Simulation summary

With r²SCAN, we obtain for the V<sub>3</sub>Al/amorphous HfO<sub>2</sub> interface (remark: a learned potential made the glass) a work function of the parted electrode of 3.989 eV and a unrelaxed work of separation of 2.564 J/m².

Calculations on crystalline Hf3AlN4 on amorphous HfSiO4 with 4.5 O/nm² between them with r²SCAN (remark: a learned potential made the glass) yield a work function of the parted electrode of 4.890 eV.

With r²SCAN, we obtain for the crystalline W<sub>3</sub>Mo/amorphous Al<sub>2</sub>O<sub>3</sub> interface (remark: a learned potential made the glass) a work function of the parted electrode of 4.658 eV and a unrelaxed work of separation of 2.138 J/m².

With r²SCAN, we obtain for crystalline MoZrC2 on amorphous HfSiO4 (remark: a learned potential made the glass) a work function of the parted electrode of 3.532 eV and a unrelaxed work of separation of 1.086 J/m².

With r²SCAN, we obtain for the largely disordered CaNb/amorphous Al<sub>2</sub>O<sub>3</sub> interface, with 4.5 O/nm² at the interface (remark: a learned potential made the glass) a work function of the parted electrode of 2.856 eV.

Calculations on largely disordered AuHf on amorphous Al2O3 with 7 O/nm² between them with r²SCAN (remark: a learned potential made the glass) yield a work function of the parted electrode of 4.272 eV.

Calculations on the largely disordered TiTl/amorphous Al<sub>2</sub>O<sub>3</sub> interface, with 4.5 O/nm² at the interface with r²SCAN (remark: a learned potential made the glass) yield a work function of the parted electrode of 4.246 eV.

With r²SCAN, we obtain for the crystalline W<sub>3</sub>AlN<sub>4</sub>/amorphous ZrO<sub>2</sub> interface, with 4.5 O/nm² at the interface (remark: a learned potential made the glass) a work function of the parted electrode of 5.847 eV.